Calculated properties

Formula, Symmetry, measured, Theory, Result
tetragonal Sc4Co3Ni, P4/mmm, -, r²SCAN, energy above hull 0.0 meV/atom; cohesive energy 4.72 eV/atom; states at Fermi level 0.35 per eV per atom; unenhanced Sommerfeld coefficient 6.72 mJ/(mol K²); density 5.52 g/cm³
triclinic NpP2IO8, P-1, -, r²SCAN, energy above hull 63 meV/atom; cohesive energy 5.23 eV/atom; states at Fermi level 0.45 per eV per atom; unenhanced Sommerfeld coefficient 12.6 mJ/(mol K²); density 3.93 g/cm³
tetragonal Ti8FeCu3, P4/mmm, -, r²SCAN, energy above hull 18 meV/atom; cohesive energy 4.59 eV/atom; states at Fermi level 0.56 per eV per atom; unenhanced Sommerfeld coefficient 15.8 mJ/(mol K²); density 5.83 g/cm³
tetragonal YFeRuGe2, I-4m2, -, r²SCAN, energy above hull 24 meV/atom; cohesive energy 5.13 eV/atom; states at Fermi level 0.49 per eV per atom; unenhanced Sommerfeld coefficient 5.75 mJ/(mol K²); density 7.62 g/cm³
hexagonal MnCu6Al, P-6m2, -, r²SCAN, energy above hull 25 meV/atom; cohesive energy 3.87 eV/atom; states at Fermi level 0.30 per eV per atom; unenhanced Sommerfeld coefficient 5.60 mJ/(mol K²); density 7.88 g/cm³
tetragonal Y2Sn3, P4/m, -, r²SCAN, energy above hull 54 meV/atom; cohesive energy 4.28 eV/atom; states at Fermi level 0.39 per eV per atom; unenhanced Sommerfeld coefficient 4.65 mJ/(mol K²); density 6.68 g/cm³; formation energy with spin-orbit coupling -0.672 eV/atom
orthorhombic Ti6Co2Zn, Immm, -, r²SCAN, energy above hull 112 meV/atom; cohesive energy 4.47 eV/atom; states at Fermi level 0.83 per eV per atom; unenhanced Sommerfeld coefficient 17.64 mJ/(mol K²); density 5.64 g/cm³
cubic Ba4SrNb3O12, Im-3m, -, r²SCAN, energy above hull 66 meV/atom; cohesive energy 6.27 eV/atom; states at Fermi level 0.26 per eV per atom; unenhanced Sommerfeld coefficient 12.4 mJ/(mol K²); density 6.13 g/cm³
Sc2MoAg, P4/mmm, -, r²SCAN, energy above hull 141 meV/atom; cohesive energy 4.14 eV/atom; states at Fermi level 0.81 per eV per atom; unenhanced Sommerfeld coefficient 7.60 mJ/(mol K²); density 6.39 g/cm³
orthorhombic Y5Ru2In2, Cmce, -, r²SCAN, energy above hull 86 meV/atom; cohesive energy 4.63 eV/atom; states at Fermi level 0.68 per eV per atom; unenhanced Sommerfeld coefficient 14.49 mJ/(mol K²); density 6.29 g/cm³
Nb3Au, P4/mmm, "Nb3Au (A15, Pm-3n): Sommerfeld coefficient = 22.84 mJ/(mol K²)", r²SCAN, energy above hull 45 meV/atom; cohesive energy 5.77 eV/atom; states at Fermi level 0.83 per eV per atom; unenhanced Sommerfeld coefficient 7.84 mJ/(mol K²); density 11.08 g/cm³; formation energy with spin-orbit coupling -0.112 eV/atom
tetragonal Mn3Pt12Sn, P4/mmm, -, r²SCAN, energy above hull 6 meV/atom; cohesive energy 5.55 eV/atom; states at Fermi level 0.70 per eV per atom; unenhanced Sommerfeld coefficient 26.2 mJ/(mol K²); density 17.81 g/cm³; formation energy with spin-orbit coupling -0.450 eV/atom